First-principles data

crystal & space group & functional & result \\
\hline
Tl3Mg2MnCl9 & P-3m1 & r²SCAN+U+rVV10 & electric field gradient V$_{zz}$ at Mg 0.007 ×10²¹ V/m²; magnesium electric field gradient (EFG) asymmetry parameter 0.27; Mg quadrupolar coupling constant C$_{Q}$ (absolute value) 0.032 MHz; highest Mg NQR frequency 0.009 MHz; electric field gradient V$_{zz}$ at Mn -0.052 ×10²¹ V/m²; manganese electric field gradient (EFG) asymmetry parameter 0.02 \\
TlSc(SO$_{4}$)$_{2}$ & #164 & r²SCAN & electric field gradient V$_{zz}$ at Tl 1.62 ×10²¹ V/m²; thallium electric field gradient (EFG) asymmetry parameter 0.00; electric field gradient V$_{zz}$ at Sc 0.21 ×10²¹ V/m²; scandium electric field gradient (EFG) asymmetry parameter 0.00; Sc quadrupolar coupling constant C$_{Q}$ (absolute value) 1.14 MHz; highest Sc NQR frequency 0.243 MHz \\
Rb$_{2}$Pb(SeO$_{4}$)$_{2}$ & #166 & r²SCAN & electric field gradient V$_{zz}$ at Rb -3.10 ×10²¹ V/m²; rubidium electric field gradient (EFG) asymmetry parameter 0.00; Rb quadrupolar coupling constant C$_{Q}$ (absolute value) 10.0 MHz; highest Rb NQR frequency 5.00 MHz; electric field gradient V$_{zz}$ at Pb -13.6 ×10²¹ V/m²; lead electric field gradient (EFG) asymmetry parameter 0.00 \\
Hf$_{2}$SiP$_{3}$ & #115 & r²SCAN & electric field gradient V$_{zz}$ at Hf -6.02 ×10²¹ V/m²; hafnium electric field gradient (EFG) asymmetry parameter 0.41; Hf quadrupolar coupling constant C$_{Q}$ (absolute value) 490 MHz; highest Hf NQR frequency 103 MHz; electric field gradient V$_{zz}$ at Si -8.22 ×10²¹ V/m²; silicon electric field gradient (EFG) asymmetry parameter 0.00 \\
Rh2ZnSn2 & P4/mbm & r²SCAN & electric field gradient V$_{zz}$ at Sn 11.5 ×10²¹ V/m²; tin electric field gradient (EFG) asymmetry parameter 0.26 \\
MnPt$_{9}$Cu$_{2}$ & #123 & r²SCAN & electric field gradient V$_{zz}$ at Mn -0.38 ×10²¹ V/m²; manganese electric field gradient (EFG) asymmetry parameter 0.00; Mn quadrupolar coupling constant C$_{Q}$ (absolute value) 3.04 MHz; highest Mn NQR frequency 0.913 MHz \\
AgSbAsO6 & C2/c & r²SCAN & electric field gradient V$_{zz}$ at Ag -12.8 ×10²¹ V/m²; silver electric field gradient (EFG) asymmetry parameter 0.22; electric field gradient V$_{zz}$ at Sb 9.25 ×10²¹ V/m²; antimony electric field gradient (EFG) asymmetry parameter 0.90; Sb quadrupolar coupling constant C$_{Q}$ (absolute value) 121 MHz; highest Sb NQR frequency 32.7 MHz \\
Hf$_{2}$Be$_{2}$Tl & #65 & r²SCAN & electric field gradient V$_{zz}$ at Hf -3.08 ×10²¹ V/m²; hafnium electric field gradient (EFG) asymmetry parameter 0.86; Hf quadrupolar coupling constant C$_{Q}$ (absolute value) 251 MHz; highest Hf NQR frequency 49.6 MHz; electric field gradient V$_{zz}$ at Be 0.30 ×10²¹ V/m²; beryllium electric field gradient (EFG) asymmetry parameter 0.18 \\
ZnFeIrO$_{6}$ & #163 & r²SCAN+U & electric field gradient V$_{zz}$ at Zn -4.01 ×10²¹ V/m²; zinc electric field gradient (EFG) asymmetry parameter 0.49; Zn quadrupolar coupling constant C$_{Q}$ (absolute value) 11.8 MHz; highest Zn NQR frequency 3.40 MHz; electric field gradient V$_{zz}$ at Fe 1.07 ×10²¹ V/m² \\
TaMoO$_{4}$ & #109 & r²SCAN+U & electric field gradient V$_{zz}$ at Ta -15.9 ×10²¹ V/m²; tantalum electric field gradient (EFG) asymmetry parameter 0.01; Ta quadrupolar coupling constant C$_{Q}$ (absolute value) 1220 MHz; highest Ta NQR frequency 261 MHz; electric field gradient V$_{zz}$ at Mo -13.2 ×10²¹ V/m²; molybdenum electric field gradient (EFG) asymmetry parameter 0.36 \\
Ca$_{3}$Pd$_{2}$Ag$_{2}$ & #65 & r²SCAN & electric field gradient V$_{zz}$ at Pd 9.26 ×10²¹ V/m²; palladium electric field gradient (EFG) asymmetry parameter 0.74; Pd quadrupolar coupling constant C$_{Q}$ (absolute value) 148 MHz; highest Pd NQR frequency 40.8 MHz; electric field gradient V$_{zz}$ at Ag -9.89 ×10²¹ V/m²; silver electric field gradient (EFG) asymmetry parameter 0.06 \\
La$_{8}$InAl$_{2}$ & #71 & r²SCAN & electric field gradient V$_{zz}$ at In -5.63 ×10²¹ V/m²; indium electric field gradient (EFG) asymmetry parameter 0.44; In quadrupolar coupling constant C$_{Q}$ (absolute value) 105 MHz; highest In NQR frequency 17.2 MHz; electric field gradient V$_{zz}$ at Al 1.26 ×10²¹ V/m²; aluminum electric field gradient (EFG) asymmetry parameter 0.41 \\
VCo$_{4}$Pt & #191 & r²SCAN & electric field gradient V$_{zz}$ at V -2.00 ×10²¹ V/m²; vanadium electric field gradient (EFG) asymmetry parameter 0.00; V quadrupolar coupling constant C$_{Q}$ (absolute value) 2.51 MHz; highest V NQR frequency 0.539 MHz; electric field gradient V$_{zz}$ at Co 3.39 ×10²¹ V/m²; cobalt electric field gradient (EFG) asymmetry parameter 0.00 \\
C$_{14}$H$_{16}$CuF$_{6}$N$_{8}$O$_{6}$S$_{2}$ & #2 & r²SCAN+rVV10 & electric field gradient V$_{zz}$ at Cu -9.62 ×10²¹ V/m²; copper electric field gradient (EFG) asymmetry parameter 0.06; Cu quadrupolar coupling constant C$_{Q}$ (absolute value) 51.2 MHz; highest Cu NQR frequency 25.6 MHz; electric field gradient V$_{zz}$ at S 2.12 ×10²¹ V/m²; sulfur electric field gradient (EFG) asymmetry parameter 0.30 \\
Ag3Te2 & P-421m & r²SCAN+rVV10 & electric field gradient V$_{zz}$ at Te -9.86 ×10²¹ V/m²; tellurium electric field gradient (EFG) asymmetry parameter 0.87 \\
dicesium sulfide (Cs$_{2}$S) & #194 & r²SCAN+rVV10 & electric field gradient V$_{zz}$ at S 1.13 ×10²¹ V/m²; sulfur electric field gradient (EFG) asymmetry parameter 0.00; S quadrupolar coupling constant C$_{Q}$ (absolute value) 1.90 MHz; highest S NQR frequency 0.952 MHz \\
CrSnF4 & C2/c & r²SCAN+U & electric field gradient V$_{zz}$ at Cr -4.16 ×10²¹ V/m²; chromium electric field gradient (EFG) asymmetry parameter 0.49; Cr quadrupolar coupling constant C$_{Q}$ (absolute value) 15.1 MHz; highest Cr NQR frequency 7.84 MHz; electric field gradient V$_{zz}$ at Sn -2.36 ×10²¹ V/m²; tin electric field gradient (EFG) asymmetry parameter 0.81 \\
Rb$_{2}$NpS$_{4}$ & #139 & r²SCAN+rVV10 & electric field gradient V$_{zz}$ at Rb -0.38 ×10²¹ V/m²; rubidium electric field gradient (EFG) asymmetry parameter 0.00; Rb quadrupolar coupling constant C$_{Q}$ (absolute value) 1.23 MHz; highest Rb NQR frequency 0.614 MHz \\
Nb2VRh & Ama2 & r²SCAN & electric field gradient V$_{zz}$ at V -0.76 ×10²¹ V/m²; vanadium electric field gradient (EFG) asymmetry parameter 0.17; V quadrupolar coupling constant C$_{Q}$ (absolute value) 0.961 MHz; highest V NQR frequency 0.205 MHz; electric field gradient V$_{zz}$ at Rh 0.72 ×10²¹ V/m²; rhodium electric field gradient (EFG) asymmetry parameter 0.55 \\
HgFeBr4 & P-42c, no. 112 & r²SCAN+U+rVV10 & electric field gradient V$_{zz}$ at Fe 19.9 ×10²¹ V/m²; iron electric field gradient (EFG) asymmetry parameter 0.52; electric field gradient V$_{zz}$ at Br -25.8 ×10²¹ V/m²; bromine electric field gradient (EFG) asymmetry parameter 0.89; Br quadrupolar coupling constant C$_{Q}$ (absolute value) 193 MHz; highest Br NQR frequency 108 MHz \\
MgFeSi2O6 & C2/c & r²SCAN+U & electric field gradient V$_{zz}$ at Si -3.83 ×10²¹ V/m²; silicon electric field gradient (EFG) asymmetry parameter 0.44 \\
ScGa & #123 & r²SCAN & electric field gradient V$_{zz}$ at Sc 0.42 ×10²¹ V/m²; scandium electric field gradient (EFG) asymmetry parameter 0.00; Sc quadrupolar coupling constant C$_{Q}$ (absolute value) 2.22 MHz; highest Sc NQR frequency 0.476 MHz; electric field gradient V$_{zz}$ at Ga -7.35 ×10²¹ V/m²; gallium electric field gradient (EFG) asymmetry parameter 0.00 \\
Ca$_{4}$Pd$_{2}$N & #139 & r²SCAN & electric field gradient V$_{zz}$ at N 1.99 ×10²¹ V/m²; nitrogen electric field gradient (EFG) asymmetry parameter 0.00; N quadrupolar coupling constant C$_{Q}$ (absolute value) 0.984 MHz; highest N NQR frequency 0.738 MHz \\
ordered CdTe$_{0.5}$Se$_{0.5}$ & #156 & r²SCAN+rVV10 & electric field gradient V$_{zz}$ at Te 7.07 ×10²¹ V/m²; tellurium electric field gradient (EFG) asymmetry parameter 0.00; electric field gradient V$_{zz}$ at Se -3.00 ×10²¹ V/m²; selenium electric field gradient (EFG) asymmetry parameter 0.00 \\
GaCr$_{3}$VSe$_{8}$ & #160 & r²SCAN & electric field gradient V$_{zz}$ at Ga 0.05 ×10²¹ V/m²; gallium electric field gradient (EFG) asymmetry parameter 0.00; Ga quadrupolar coupling constant C$_{Q}$ (absolute value) 0.188 MHz; highest Ga NQR frequency 0.094 MHz; electric field gradient V$_{zz}$ at Cr -0.93 ×10²¹ V/m²; chromium electric field gradient (EFG) asymmetry parameter 0.86 \\
RaTiGe3O9 & P-6c2 & r²SCAN & electric field gradient V$_{zz}$ at Ra 32.0 ×10²¹ V/m²; radium electric field gradient (EFG) asymmetry parameter 0.00; electric field gradient V$_{zz}$ at Ti -0.54 ×10²¹ V/m²; titanium electric field gradient (EFG) asymmetry parameter 0.00; Ti quadrupolar coupling constant C$_{Q}$ (absolute value) 3.22 MHz; highest Ti NQR frequency 0.690 MHz \\
ordered InTe$_{0.5}$Se$_{0.5}$ & #141 & r²SCAN+rVV10 & electric field gradient V$_{zz}$ at In 5.50 ×10²¹ V/m²; indium electric field gradient (EFG) asymmetry parameter 0.52; In quadrupolar coupling constant C$_{Q}$ (absolute value) 103 MHz; highest In NQR frequency 16.7 MHz; electric field gradient V$_{zz}$ at Te -6.65 ×10²¹ V/m²; tellurium electric field gradient (EFG) asymmetry parameter 0.00 \\
YSc$_{2}$IO$_{8}$ & #65 & r²SCAN & electric field gradient V$_{zz}$ at I -4.47 ×10²¹ V/m²; iodine electric field gradient (EFG) asymmetry parameter 0.78; I quadrupolar coupling constant C$_{Q}$ (absolute value) 74.4 MHz; highest I NQR frequency 20.4 MHz \\
Co2P2O7 & C2/c & r²SCAN+U & electric field gradient V$_{zz}$ at Co -8.48 ×10²¹ V/m²; cobalt electric field gradient (EFG) asymmetry parameter 0.72; Co quadrupolar coupling constant C$_{Q}$ (absolute value) 86.2 MHz; highest Co NQR frequency 17.5 MHz; electric field gradient V$_{zz}$ at P 5.68 ×10²¹ V/m²; phosphorus electric field gradient (EFG) asymmetry parameter 0.27 \\
Li$_{3}$PaZr$_{2}$Se$_{6}$ & #12 & r²SCAN & electric field gradient V$_{zz}$ at Zr -1.75 ×10²¹ V/m²; zirconium electric field gradient (EFG) asymmetry parameter 0.33; Zr quadrupolar coupling constant C$_{Q}$ (absolute value) 7.46 MHz; highest Zr NQR frequency 2.19 MHz \\
HfPtAu2 & Pmmn & r²SCAN & electric field gradient V$_{zz}$ at Hf -6.01 ×10²¹ V/m²; hafnium electric field gradient (EFG) asymmetry parameter 0.81; Hf quadrupolar coupling constant C$_{Q}$ (absolute value) 490 MHz; highest Hf NQR frequency 97.7 MHz \\
TaV$_{3}$Ru$_{4}$ & #166 & r²SCAN & electric field gradient V$_{zz}$ at Ta 0.85 ×10²¹ V/m²; tantalum electric field gradient (EFG) asymmetry parameter 0.00; Ta quadrupolar coupling constant C$_{Q}$ (absolute value) 65.3 MHz; highest Ta NQR frequency 14.0 MHz \\